crystal & symmetry & functional & paramagnetic-state electrical resistivity at 600 K from dynamical mean-field theory [μΩ cm] \\
\hline
ZrFeAl & Amm2 & r2SCAN+DMFT at 600 K with a fixed double counting, paramagnetic, with an assumed rate for phonons & 124 \\